compound  space group  method  vibrational entropy (50 K) [J/(mol K)]  vibrational entropy (100 K) [J/(mol K)]  vibrational entropy (200 K) [J/(mol K)]  vibrational entropy (298 K) [J/(mol K)]  vibrational entropy (600 K) [J/(mol K)]  vibrational entropy (1000 K) [J/(mol K)]
YRhO3  Pnma  r²SCAN  5.0  21.5  61.0  95.5  170.5  231.5